Calculated properties

Calculations on the Co-Ni-Pd compound CoNi₃Pd₂ [P3m1] with r2SCAN yield a unit cell volume (6 atoms) of 73.54 Å³ and a volume per atom of 12.26 Å³.
With optB86b-vdW, we obtain for H₄B₂O₄ [P2₁/c] a unit cell volume (Z = 4) of 346.8 Å³.
Calculations on the dysprosium molybdenum technetium selenide DyMo₄Tc₂Se₈ [P1̄] with r2SCAN yield a unit cell volume (Z = 1) of 304.2 Å³ and a volume per atom of 20.28 Å³.
Calculations on the Sc-Pt-Ni compound Sc₃PtNi₂ [P4/mmm] with MACE-MPA-0 (machine-learned potential) yield a unit cell volume (6 atoms) of 99.80 Å³.
Calculations on NiCaPCl [I4̄m2] with PBE yield a unit cell volume of 327.9 Å³ and a number of atoms in the cell of 16.
Calculations on the Y-Co-Zn compound Y₃Co₂Zn₉ [Immm] with r2SCAN yield a unit cell volume of 474.9 Å³ and a number of atoms in the cell of 28.
With r2SCAN+rVV10, we obtain for ordered CuI₀.₅Cl₀.₅ [P3̄m1] a unit cell volume of 177.8 Å³, a number of atoms in the cell of 8 and a volume per atom of 22.22 Å³.
Calculations on the radium barium germanide Ra₃BaGe₂ [P2₁/m] with r2SCAN+rVV10 yield a unit cell volume of 492.1 Å³, a number of formula units Z of 2 and a volume per atom of 41.01 Å³.
Calculations on SrN₃F [P2₁/m] with BEEF-vdW yield a unit cell volume (10 atoms) of 157.6 Å³.
With AM05, we obtain for the lithium oxide Li₂O [Fm3̄m] a unit cell volume (12 atoms) of 97.44 Å³.
Calculations on HfFe6Si6 [P6/mmm] with PET-OMat-S (machine-learned potential) (remark: not the ground state) yield a unit cell volume of 159.5 Å³, a number of atoms in the cell of 13 and a volume per atom of 12.27 Å³.
With LDA, we obtain for HAlS2 [R3m] a unit cell volume (hexagonal axes) of 190.1 Å³, a number of formula units Z of 3 and a volume per atom of 15.84 Å³.
With PBE, we obtain for Sn₂Na₃ClF₆ [R3̄c] a unit cell volume (hexagonal axes, 72 atoms) of 1332 Å³.
Calculations on LaAu2Al2 [I4/mmm] with r2SCAN yield a unit cell volume of 210.2 Å³ and a number of atoms in the cell of 10.
Calculations on the potassium lithium nickel oxide K₂LiNi₃O₈ [Pm] with r2SCAN+U yield a unit cell volume of 171.4 Å³, a number of atoms in the cell of 14 and a volume per atom of 12.24 Å³.
Calculations on the Na-Sn compound NaSn₃ [Pm3̄m] with LDA yield a unit cell volume (Z = 1) of 99.71 Å³.
Calculations on the calcium iron nickel arsenide Ca₂Fe₃NiAs₄ [Ibam] with r2SCAN yield a unit cell volume (40 atoms) of 724.4 Å³ and a volume per atom of 18.11 Å³.
With r2SCAN, we obtain for Sn₇Ti₃ScSbO₁₆ [P1] a unit cell volume (Z = 1) of 437.9 Å³ and a volume per atom of 15.64 Å³.
Calculations on Si2GeSn [Cm] with PBEsol yield a unit cell volume of 571.5 Å³, a number of formula units Z of 6 and a volume per atom of 23.81 Å³.
Calculations on Al₃BN₄ [P4̄3m] with r2SCAN yield a unit cell volume (8 atoms) of 73.69 Å³.
With PBEsol, we obtain for HfVPt5NiSi8 [Pm] a unit cell volume (16 atoms) of 236.3 Å³.
With PET-MAD-S 1.6 (machine-learned potential), we obtain for Ba2GaVO6 [Fm-3m] a unit cell volume of 491.8 Å³ and a number of atoms in the cell of 40.
With MACE-MPA-0 (machine-learned potential), we obtain for ordered Mg₀.₅Zn₀.₅O [Pmmn] a unit cell volume (16 atoms) of 158.6 Å³.
Calculations on Mg3Cd2BeSe6 [P3m1] with SG4 yield a unit cell volume (Z = 1) of 302.8 Å³.
With r2SCAN+rVV10, we obtain for alpha-Bi₂O₃ [P2₁/c] a unit cell volume (20 atoms) of 325.2 Å³.
With rVV10, we obtain for the hafnium vanadium sulfide HfVS₄ [P3̄m1] a unit cell volume (Z = 1) of 122.2 Å³ and a volume per atom of 20.37 Å³.
Calculations on TaSn₂TiSe₆S₂ [Pm] with r2SCAN+D3(BJ) yield a unit cell volume of 290.1 Å³, a number of atoms in the cell of 12 and a volume per atom of 24.18 Å³.
With r2SCAN+D3(BJ)-ATM, we obtain for CaPdZnGe [R3m] a unit cell volume (hexagonal axes) of 243.5 Å³ and a number of formula units Z of 3.
Calculations on the tantalum niobium carbide TaNbC₂ [P6̄] with PBEsol yield a unit cell volume of 143.1 Å³ and a number of formula units Z of 3.
With r2SCAN, we obtain for the zirconium titanium carbide ZrTiC [C2/m] a unit cell volume of 182.9 Å³ and a number of formula units Z of 4.
Calculations on FeGeAl [I4mm] with LDA yield a unit cell volume (6 atoms) of 74.99 Å³.
Calculations on the Ta-Al compound TaAl [P6₃/mmc] with PBEsol yield a unit cell volume (4 atoms) of 67.41 Å³.